r²SCAN+rVV10 gives Cs3AuPb2Sn2 in Pmmn, no. 59 a unit cell volume (Z = 2) of 684.8 Å³.
r²SCAN predicts that V3Hf2Ta3C8 in P2/m, no. 10 has a unit cell volume (16 atoms) of 170.0 Å³.